## BaMn(BO₃)₂ in R3̄
r²SCAN+U results
calculated least direct gap slope with log volume: -4.04 eV
log moment slope with log volume: 0.42
hydrostatic bulk modulus: 106 GPa

## Ca2Cr2O5 in Ima2
r²SCAN+U results
calculated least direct gap slope with log volume: 0.95 eV
log moment slope with log volume: 0.17
hydrostatic bulk modulus: 139 GPa